Formula & Symmetry & System & Method & Result \\
\hline
CaIn2O6Zr & R3 & - & r2SCAN & elastic constant (C11) 267 GPa; elastic constant (C12) 144 GPa; elastic constant (C13) 104 GPa; elastic constant (C33) 203 GPa; elastic constant (C44) 59.9 GPa; elastic constant (C14) 7.4 GPa \\
NSSe2Y4 & P2/m & - & r2SCAN & reflectance (450 nm) 16 %; reflectance (550 nm) 41 %; reflectance (633 nm) 51 %; reflectance (650 nm) 52 % \\
As4K4Mg3Zn & P-42m & - & HSE06 & theoretical band gap 1.71 eV \\
RaBe2N2 & I4/mcm & - & r2SCAN & energy above hull 0.0 meV/atom; cohesive energy 4.77 eV/atom; density 6.34 g/cm³; formation energy with spin-orbit coupling -1.043 eV/atom \\
InAsS3 & Pnma & at 300 K & r2SCAN+rVV10 & lattice thermal conductivity 1.6 W/(m K); isotopically pure lattice thermal conductivity 1.6 W/(m K); lattice thermal conductivity in 100 nm grains 1.3 W/(m K); lattice thermal diffusivity 0.98 mm²/s; isochoric heat capacity 1.65 MJ/(m³ K); heat capacity weighted anharmonic linewidth percent of frequency 4.9 \\
AgLaSrTe3 & C2/m & - & r2SCAN+rVV10 & electron mass (along c) 0.28 m_e; electron mass (along b) 0.34 m_e; electron mass (normal to the bc plane) 1.0 m_e \\
Mo14Nb17O16 & P4/mmm & no spin & r2SCAN & density 8.30 g/cm³; cohesive energy 6.45 eV/atom; states at Fermi level 0.423 per eV per atom \\
Al2Pt2Zn & P-3m1 & at 8 GPa & HSEsol & volume 15.0 Å³ per atom \\